Within DFT-r2SCAN, tetragonal ordered Sc3Ga0.5Al0.5 (P4/mmm) is found to have a bulk elastic modulus of 66 GPa.
Within DFT-r2SCAN, rhombohedral Cu6Ni (R-3m) is found to have an interband contribution to ε2 at 0.5 eV of 66, an interband contribution to ε2 at 0.75 eV of 27, an interband contribution to ε2 at 1 eV of 23, an interband contribution to ε2 at 1.25 eV of 23, an interband contribution to ε2 at 1.5 eV of 20 and an interband contribution to ε2 at 2 eV of 13.
Within DFT-HSE06, a neutral sulfur vacancy in tetragonal PtS (P42/m) is found to have a ΔM_tot per vacancy of 0.00 μB.
Within BEEF-vdW, tetragonal Ga3CuAs2Te2 (P-4m2) is found to have a lowest zone-center optical phonon frequency (negative if imaginary) of 38.71 1/cm.
Within r²SCAN shifted to the HSE06 gap, trigonal NaRbSiF6 (P312) is found to have a refractive index extrapolated to infinite wavelength of 1.32, an ion-clamped dielectric constant of 1.74, a refractive index at 589 nm of 1.32, an optical anisotropy Δn in the long-wavelength limit of 0.001, a double refraction for 589 nm light of 0.000 and an Abbe value of 130.
A configurationally random alloy of Mg0.514Cd0.486Te (F-43m) was studied in DFT-HSE06, where its calculated band-gap energy equals 2.40 eV.
orthorhombic Mn2Sc5C7 (Cmmm) was studied in r²SCAN + SOC, where its MAE per unit volume equals 0.075 MJ/m³ and its magnetocrystalline anisotropy (MCA) equals 0.039 meV per magnetic atom.
orthorhombic In5MgSc6 (Immm) was studied in DFT-r2SCAN, where its bulk elastic modulus equals 70 GPa.
Within DFT-HSE06, orthorhombic PtCaAs (Pmc21) is found to have a calculated energy of the lowest unoccupied state relative to the highest occupied state of 0.167 eV.
The 151Eu Mössbauer spectrum of Li2Eu5O8 (C2/m) was studied in DFT-r2SCAN, where its ⟨δ⟩ relative to EuF3 equals -1.1 mm/s.
Within r²SCAN+U, cubic RuNpBa2O6 (Fm-3m) is found to have an average Bader charge of Ba of 1.58 e, an average Bader charge of Np of 2.44 e, an average Bader charge of Ru of 1.81 e and an average Bader charge of O of -1.24 e.
Within r²SCAN+rVV10, Ir(111) on Cu2O(111) (cuprite structure) is found to have an interfacial distance of 1.99 angstrom.
amorphous Y43Al35Si12La10 oxide was studied in DFT-r2SCAN (remark: a learned potential made the glass), where its energy of formation equals -3.454 eV per atom.
Within DFT-r2SCAN, a substitutional boron impurity at the beryllium site complexed with an oxygen vacancy in wurtzite BeO (remark: B_Be–v_O(-3) can rearrange into a lower defect; B_Be–v_O can rearrange into a lower defect) is found to have a metastable trap level Et − Ev (2-/3-) of 6.95 eV.
Within PBEsol + SOC, orthorhombic PtScGe (Pnma) is found to have an intrinsic resistivity at 300 K of 40.0 μΩ·cm.
Within DFT-r2SCAN, trigonal AgKSeO4 (P31c) is found to have an electron effective mass of 0.49 m_0.